- spinel Co2ZnO4: HSE06+D3 unit-cell parameter a 8.006 Å [experiment: a = 8.11 Å (spinel structure)]